## YInSi2O7 (C2)
MACE-MPA-0 (machine-learned potential) results
cell volume V (Z = 2): 284.0 Å³
volume per atom: 12.91 Å³

## CrNO4 (Cmcm)
LDA results
cell volume V: 290.4 Å³
number of atoms in the cell: 24
volume per atom: 12.10 Å³

## Hf2ZrNiPd3As4 (Pm)
r2SCAN results
cell volume V (Z = 1): 193.4 Å³

## Nb3Pd2Pt5Au2 (Cm)
r2SCAN results
cell volume V (Z = 4): 767.5 Å³

## VWS₄ (Amm2, No. 38)
HSE06+D3(BJ) results
remark: doubtful
cell volume V (Z = 2): 196.8 Å³

## PbMg₂N₂ (P3̄m1, No. 164)
CHGNet 0.3.0+D3(BJ) (machine-learned potential) results
cell volume V (5 atoms): 70.32 Å³

## AgI (F4̄3m, No. 216)
r2SCAN results
cell volume V: 284.4 Å³
number of formula units Z: 4

## Sr₂N (R3̄m, No. 166)
PBEsol results
cell volume V (hexagonal axes): 257.2 Å³
number of formula units Z: 3

## CsCl-type GdAu
r2SCAN results
cell volume V (Z = 1): 47.42 Å³

## CaCdSi (Cmcm, No. 63)
r2SCAN+rVV10 results
cell volume V (Z = 4): 277.4 Å³

## AuSbS₂ (P4mm, No. 99)
revPBE+D3(BJ) results
cell volume V: 83.81 Å³
number of atoms in the cell: 4
volume per atom: 20.95 Å³

## Zr₂CuGa₃ (Cm, No. 8)
r2SCAN results
cell volume V: 201.7 Å³
number of atoms in the cell: 12